DFT results

- Au2 Mg1 Y1 [Fm-3m]: PET-OMAD-S (machine-learned potential) cell volume V (Z = 4) 319.1 Å³, volume per atom 19.94 Å³
- Al1 Ba1 Cu2 [R-3m]: DFT (PBEsol) cell volume V (hexagonal axes, Z = 3) 266.7 Å³
- O9 Pb3 Ti2 Zr1 [Cm]: DFT (PBEsol) cell volume V (Z = 2) 393.6 Å³
- Mo3 Sb2 Ta3 [R32]: DFT (PBEsol) cell volume V (hexagonal axes) 408.0 Å³, number of atoms in the cell 24
- Ba7CaSn8O24 [Pm-3m]: DFT (PBE) cell volume V 578.8 Å³, number of formula units Z 1
- beta-Sn [I41/amd]: DFT (PBE) cell volume V 113.5 Å³, number of atoms in the cell 4
- K6 P4 V1 [P6<sub>3</sub>mc]: r2SCAN+rVV10 cell volume V 677.4 Å³, number of formula units Z 2
- C3 Nb2 Zr2 [C2/m]: hybrid DFT (HSE06) cell volume V 190.2 Å³, number of atoms in the cell 14
- As2 B1 In3 P2 [Pmm2]: PET-OMAD-S (machine-learned potential) cell volume V 179.9 Å³, number of formula units Z 1, volume per atom 22.49 Å³
- Au4 Ba3 Cd1 Mg3 [Cm]: SevenNet-0 (machine-learned potential) cell volume V (22 atoms) 618.5 Å³
- rock-salt HfN [Fm-3m]: hybrid DFT (HSE06) cell volume V (Z = 4) 92.39 Å³
- Co12 Cr1 V3 [P4/mmm]: DFT (r2SCAN) cell volume V 173.9 Å³, number of formula units Z 1, volume per atom 10.87 Å³
- Ag5 Ni4 [I4/mmm]: EAM (force field) cell volume V (Z = 2) 267.5 Å³
- B19′ ZrCu martensite: DFT (r2SCAN) cell volume V 69.72 Å³, number of formula units Z 2
- O6 Pb2 Sn1 Zr1 [Pmm2]: DFT (PBEsol) cell volume V (Z = 1) 140.8 Å³, volume per atom 14.08 Å³
- α-PbO [P4/nmm]: rVV10 cell volume V 83.12 Å³, number of formula units Z 2, volume per atom 20.78 Å³
- PbSb2O6-type SrSb<sub>2</sub>O<sub>6</sub> [P-31m]: DFT (r2SCAN) cell volume V (9 atoms) 131.1 Å³
- RbVCrO6 [Imma]: RPBE cell volume V (Z = 4) 494.6 Å³
- Hg [I4/mcm]: DFT (r2SCAN) cell volume V (12 atoms) 348.8 Å³
- Al1 C3 Ga2 W6 [Cm]: DFT (r2SCAN) cell volume V (Z = 2) 312.1 Å³, volume per atom 13.00 Å³
- ZnHg4Se2Te3 [I-4m2]: HISS cell volume V 619.7 Å³, number of formula units Z 2
- TiS2 [P63mc]: rev-vdW-DF2 cell volume V (6 atoms) 115.2 Å³
- Co1 Sb2 Ti1 Zn1 [Aem2]: r2SCAN+rVV10 cell volume V (Z = 16) 1594 Å³
- rutile VO<sub>2</sub> [P4<sub>2</sub>/mnm]: MACE-MPA-0 (machine-learned potential) cell volume V 62.05 Å³, number of formula units Z 2
- Al4 Lu1 Mo2 [I4/mmm]: DFT (r2SCAN) cell volume V (Z = 2) 235.9 Å³
- Br2 Cl4 Cs1 Hf1 Rb1 [I-4m2]: r2SCAN-L cell volume V 563.3 Å³, number of atoms in the cell 18, volume per atom 31.30 Å³
- Cd1 Mg2 Se2 Te2 Zn1 [Pmm2]: r2SCAN0 cell volume V (8 atoms) 231.7 Å³
- davemaoite (CaSiO<sub>3</sub>) [Pm-3m]: SevenNet-0 (machine-learned potential) cell volume V (Z = 1) 46.85 Å³
- Co2Ni2SiGe3 [Pm]: DFT (PBE) cell volume V 105.9 Å³, number of atoms in the cell 8
- Ga1 In3 O6 [R3]: MACE-MPA-0 (machine-learned potential) cell volume V (hexagonal axes, 30 atoms) 370.1 Å³, volume per atom 12.34 Å³
- Ga3AlP4 [Pmm2]: DFT (PBE) cell volume V 166.8 Å³, number of formula units Z 1
- Li1 N3 Zn4 [R-3m]: DFT (r2SCAN) cell volume V (hexagonal axes) 267.6 Å³, number of formula units Z 3, volume per atom 11.15 Å³